First-principles data

1. Ba2Ag3US6 (C2/m, no. 12): r2SCAN+rVV10 electrons per atom (filled shells, Ag 4d) 9.8, band centre from the valence band top (filled shells, Ag 4d) -3.54 eV, electrons per atom (filled shells, Ba 5p) 6.0, band centre from the valence band top (filled shells, Ba 5p) -12.68 eV, electrons per atom (filled shells, U 6d) 2.7, electrons per atom (filled shells, U 5f) 2.9
2. Sr2Zn (I4/mmm, no. 139): r2SCAN cohesive energy 1.82 eV/atom, density 3.56 g/cm³
3. CsNpGe2Br8 (R-3, no. 148): r2SCAN+rVV10 mean electron effective mass 5.60 electron masses
4. TmCuGe (P6_3/mmc, no. 194), (10-10) slab, CuGe termination above 2 Tm: r2SCAN outer atoms move out from slab middle (Cu) -0.04 Å, outer atoms move out from slab middle (Ge) 0.02 Å
5. C8H12 (C2/c, no. 15): PBEsol+D3(BJ) (remark: doubtful) mean electron effective mass 2.97 electron masses
6. InAlTe3 (Cc, no. 9), Te-on-Al antisite (Te_Al): r2SCAN+rVV10 with HSE06 band edges (remark: further charges may be stable) emission width at 300 K (electron capture at charge 0) 0.28 eV
7. Ca2Ti3O8 (R-3m, no. 166): HSE06 calculated band gap 4.03 eV
8. Ca2Ni3AgSb4 (P-4m2): r2SCAN field gradient Vzz (Ca) 0.74 ×10²¹ V/m², field gradient's asymmetry (Ca) 0.40, quadrupole coupling size (Ca) 0.729 MHz, highest NQR line (Ca) 0.154 MHz, field gradient Vzz (Ag) -0.73 ×10²¹ V/m², field gradient's asymmetry (Ag) 0.00
9. Rb2YGaBr6 (P2_1/c, no. 14): r2SCAN+rVV10 mean Bader basin volume (Rb) 29.0 Å³, mean Bader basin volume (Y) 14.7 Å³, mean Bader basin volume (Ga) 23.3 Å³, mean Bader basin volume (Br) 41.8 Å³
10. CsRb4F5 (C2/m, no. 12): r2SCAN+SOC valence spin splitting 0.00 meV, valence spin splitting coefficient α 0.00 eV Å, conduction spin splitting 0.00 meV, conduction spin splitting coefficient α 0.00 eV Å
11. Mo2W7 (P-3m1, no. 164): PET-OMat-S (machine-learned potential) (remark: without LO-TO splitting) highest zone-center phonon frequency 223 cm⁻¹
12. CaZn3(CO3)4 (R32, no. 155): r2SCAN formation energy -1.77 eV per atom
13. YSc3Sb4 (Cmmm, no. 65): r2SCAN+rVV10 (remark: metallic, and in good metals electrons carry most of the heat) bulk over shear modulus 1.70, longitudinal sound speed 4.72 km/s, transverse sound speed 2.71 km/s, mean sound speed 3.01 km/s, Debye temperature 302 K, minimum lattice thermal conductivity 0.64 W/(m K)
14. Cd2ZnTe3 (Cc, no. 9), Li on the Zn site (Li_Zn): r2SCAN+rVV10 with HSE06 band edges transition level above valence band (0/-1) 0.05 eV, transition level below conduction band (0/-1) 1.71 eV
15. PdSnSe4 (C2/m, no. 12), conduction electrons: HSE06+SOC highest power factor over relaxation time (300 K) 24 ×10¹⁰ W/(m K² s), highest power factor over relaxation time (600 K) 64 ×10¹⁰ W/(m K² s), highest power factor over relaxation time (900 K) 91 ×10¹⁰ W/(m K² s)
16. Ba3ScSn2O9 (P-3m1, no. 164): r2SCAN plasma frequency 1.33 eV, rms Fermi velocity 1.56 ×10⁵ m/s, resistivity times mean free path 47.3 ×10⁻¹⁶ Ω m², lowest plasma frequency 1.27 eV, highest plasma frequency 1.36 eV, resistivity times mean free path along best axis 45.6 ×10⁻¹⁶ Ω m²